Simulation summary

Within PBE+D3, Sr(N3)2 (Fddd) is found to have a computed energy band gap of 3.68 eV.
Within HSE, CaY2O4 (100) (Pnma) (outermost layer a half-occupied layer of Ca, subsurface O, O, Y, YO, O, O, YO, Y, O, O, 2 Ca and O, from the bulk band edges) is found to have a surface electron affinity (EA) of -0.03 eV.
amorphous germanium-arsenic-selenium (38 at.% Ge, 31 at.% As and 31 at.% Se) was studied in r²SCAN+rVV10 (remark: a learned potential made the glass; this method failed its lab check; its conductivities tend to be low), where its Allen-Feldman thermal conductivity at 600 K equals 0.209 W/m·K.
Within r²SCAN+rVV10 with HSE06 band edges, the point defect O_As in BaGe2As2 (P4_2mc) is found to have a ZPL energy for electron capture by the 0 charge state of 0.51 eV, a lattice relaxation energy for electron capture by the 0 charge state of 0.23 eV, an avg. phonon energy (e⁻ capture at q = 0) of 24 meV, a classical barrier for electron capture by multiphonon emission at a center of charge 0 of 0.09 eV, a vertical emission energy for radiative electron capture by the 0 state of 0.29 eV and an emission bandwidth at 300 K for electron capture by a center of charge 0 of 0.26 eV.
Fe2NiPtN (P4/mmm) was studied in r²SCAN, where its modulus of the Fe atomic spin moment with SO coupling equals 2.77 μ_B, its modulus of the Ni atomic spin moment with SO coupling equals 0.32 μ_B, its modulus of the Pt atomic spin moment with SO coupling equals 0.43 μ_B and its net spin magnetic moment including spin–orbit interaction equals 6.58 μB per formula unit.
PbTi2O5 (Pmmn) was studied in r²SCAN+U, where its net magnetic moment μ equals 0.00 Bohr magnetons per atom.
Cs2LiVO4 (Cmc21) was studied in r²SCAN (remark: signs depend on the cell's orientation), where its ionic contribution to the Pockels coefficient r13 equals -2.30 pm/V, its ionic contribution to the Pockels coefficient r51 equals -2.27 pm/V, its ionic contribution to the Pockels coefficient r33 equals 2.28 pm/V, its ionic contribution to the Pockels coefficient r23 equals 0.27 pm/V and its ionic contribution to the Pockels coefficient r42 equals 0.19 pm/V.
Within r²SCAN, LuCuO3 (Pnma) is found to have a c_V(298 K) of 0.338 J/g·K.